Calculated properties

Q: What does DFT (PBEsol) give for Y2VSbO8 (I-4m2) (remark: doubtful)?
A: The lattice contribution to the thermal conductivity normal to the c axis at room temperature is 3.124 W/m-K and the average lattice thermal conductivity of the isotopically pure crystal at room temperature is 3.313 W/m-K.